DFT results

When Al1 Ga3 S2 Se4 in #8 is calculated with r2SCAN meta-GGA, the mean distance from Ga to its 4 nearest neighbours is 2.398 Å and the mean distance from Al to its 4 nearest neighbours is 2.379 Å.